Simulation summary

Task: estimate the PBEsol result for Ta3MoSnP3 (Amm2).
Answer: cell volume 263.0 Å³ and number of atoms in the cell 16